At the HSE06, as a correction to r2SCAN level, the (210) surface of Gd2TiO5 (Pnma) (against: GaAs) shows a surface ionisation energy by HSE06 of 7.19 eV and a surface electron affinity by HSE06 of 1.97 eV.